Calculations on AlSe (aluminum monoselenide) [P6_3/mmc] with r2SCAN-L (remark: doubtful: it includes the strain energy of another functional's geometry) yield an energy relative to the R3m structure of 439.1 meV/atom.